First-principles data

r2SCAN run on Cu₄Si [Imma] finished: small-sphere absorption in water over the 400–700 nm range = 21 μm²/μm³, small-sphere absorption in water over the 700–1350 nm range = 4.6 μm²/μm³
r2SCAN with HSE06 band edges run on Sr₂RhSbO₆ [P2₁/c], V_O center, site 4e at 0.25 0.72 0.46 (remark: further charges may be stable) finished: zero-phonon transition energy for hole capture by the q = -1 defect = 1.72 eV, Franck–Condon shift for hole capture at charge -1 = 0.26 eV, mean phonon energy Eph for capture of a hole by the -1 charge state = 57 meV, S (Huang–Rhys, lower bound) for h⁺ capture at q = -1 = 4.7, classical hole capture barrier from the configuration coordinate diagram (initial charge -1) = 2.01 eV, photoluminescence peak energy for radiative recombination of a valence-band hole with the defect in charge state -1 = 1.46 eV